orthorhombic BaP₂Pd (space group Amm2, no. 38)
functional: r2SCAN+rVV10
states at the Fermi level per eV per atom of its element (Ba 5d): 0.29
states at the Fermi level per eV per atom of its element (Pd 4d): 0.35
states at the Fermi level per eV per atom of its element (P 3p): 0.59